DFT results

| Formula | Symmetry | System | Theory | Remark | Result |
|---|---|---|---|---|---|
| potassium nickel oxide (KNiO₂) | #122 | - | DFT (r2SCAN) | - | ΔE vs. competing phases 87 meV atom⁻¹ |
| CsCN₅ | #14 | - | DFT (r2SCAN) | - | bulk-to-shear modulus ratio 2.83; longitudinal sound velocity v_L 3.08 km/s; transverse acoustic velocity 1.51 km/s; mean sound velocity v_m 1.70 km/s; T_Debye 199 K; minimum lattice thermal conductivity 0.53 W/(m K) |
| cesium sodium barium fluoride (Cs₂Na₂BaF₇) | #12 | - | hybrid DFT (HSE06) | - | size of the largest magnetic moment inside any fluorine atomic sphere 0.61 Bohr magnetons |
| CsKGeSe₂S | #12 | - | r2SCAN+rVV10 | - | effective electron mass in the b direction 0.74 m_0; effective electron mass at 19° to the ab-plane normal 0.75 m_0; electron m* at 19° relative to the a axis 2.5 m_0 |
| Ca3Pd2Ag7 | C2/m | neutral Pd vacancy, 36-atom cell | HISS | - | DOS within ~0.4 eV of E_F 0.320 states/eV per atom |
| palladium (Pd) | - | under uniaxial strain of -1.6% in the [111] direction | r2SCAN-L | - | ab-plane ρ × λ 4.699 10⁻¹⁶ Ω m²; c-axis resistivity–mean free path product 3.955 10⁻¹⁶ Ω m²; energy difference ΔE with respect to the unstrained lattice 1.683 meV atom⁻¹; stress along the uniaxial loading direction (positive for tension) -2.712 GPa |
| aluminium nitride (AlN) | - | Cd-on-Al substitution | hybrid DFT (HSE06) | shallow levels aren't counted | max. stable charge state 1 e; lowest stable charge state q_min -1 e |
| K₂CdCr₂O₈·2H₂O | #2 | valence-band holes | HSE06 with spin–orbit coupling | - | Seebeck coefficient α for a doping density of 1e+18/cm³ at 900 K 768 μV/K; Seebeck coefficient α for a doping density of 1e+19/cm³ at 900 K 570 μV/K; Seebeck coefficient α for a doping density of 1e+20/cm³ at 900 K 372 μV/K; Seebeck coefficient α for a doping density of 1e+21/cm³ at 900 K 179 μV/K |
| SrGa₄Al₃ intermetallic | #123 | - | DFT (r2SCAN) | - | rigidity modulus 27.7 GPa; Young's modulus 72.0 GPa; Poisson's ratio 0.30; ρ 4.46 g/cc; bulk modulus 60.2 GPa; universal anisotropy index A^U 1.4 |
| lanthanum yttriate (LaYO₃) | #148 | - | DFT (r2SCAN) | - | K_0 126 GPa |
| lead chromium fluoride (PbCrF₅) | #15 | - | r2SCAN+U | - | formation energy -2.83 eV atom⁻¹ |
| HfMnB4 | P6/mmm | - | DFT (r2SCAN) | - | magnetization M 0.00 Bohr magnetons per atom |
| La₃Pt₃Al₈ intermetallic | #12 | - | DFT (r2SCAN) | - | electronic density of states at the Fermi level N(E_F) 0.45 per eV per atom |
| Pt5Au | P4/mmm | - | hybrid DFT (HSE06) | - | cell volume per atom 15.5 Å^3/atom |
| Sc₄PTe₃ | #65 | - | DFT (r2SCAN) | - | per-atom electron population of the occupied Te(5p) states 4.7; occupied Te 5p band center relative to the Fermi level -4.13 eV |
| P63/mmc PtSb(10-10) on Pm-3m BaZrO3(100) | - | - | r2SCAN+rVV10 | - | closest atomic contact across the interface 2.12 Å; dipole-induced potential shift at the interface 2.95 eV |
| tetragonal magnesium silicon arsenide (100)/chalcopyrite magnesium germanium arsenide (100) interface, lattice match 3 | - | - | hybrid DFT (HSE06) | not checked against measurements | VBM of MgSiAs₂ relative to MgGeAs₂ -0.19 eV; CBM of MgSiAs₂ relative to MgGeAs₂ 0.03 eV |
| FeIr₃ intermetallic | #221 | - | DFT (r2SCAN) | - | Fe phonon band center 197 cm⁻¹; Ir phonon band center 131 cm⁻¹ |
| CsMg₄SbAs₂ | #123 | (100) in-plane biaxial strain of +2%, no out-of-plane cell relaxation | DSH | - | calculated minimum direct energy gap 1.771 eV |
| Zr₂V₃Mn intermetallic | #166 | - | HISS | - | lowest zone-center optical phonon frequency (negative if imaginary) 180.3 cm⁻¹ |
| chromium niobium telluride (CrNb₂Te₆) | #2 | - | r2SCAN+rVV10 | - | electronic density of states at the Fermi level N(E_F) 0.37 per eV per atom |
| LiCdPSe4 | I-4 | - | PET-OMat-S (machine-learned potential) | - | lowest zone-center optical phonon frequency (negative if imaginary) 31.52 cm⁻¹ |
| strontium indium phosphide (SrIn₂P₂) | #166 | electrons in the conduction band | r2SCAN with spin–orbit coupling | The undoped crystal's own electrons and holes change the coefficient by 10 μV/K or more up to 10¹⁸ per cm³ at 900 K, and the second set's often at heavier doping and lower temperature too. Those values hang on the gap, and on giving electrons and holes the same relaxation time. r2SCAN usually makes a gap too narrow. HSE06 gives these bands a gap of 0.95 eV | peak thermoelectric power factor per relaxation time at 300 K 30 ×10¹⁰ W/(m K² s); peak thermoelectric power factor per relaxation time at 600 K 75 ×10¹⁰ W/(m K² s); peak thermoelectric power factor per relaxation time at 900 K 120 ×10¹⁰ W/(m K² s) |
| zirconium tungsten platinum sulfide (ZrWPtS₆) | #156 | - | mTASK | - | DOS within ~0.2 eV of E_F 0.167 states/eV per atom |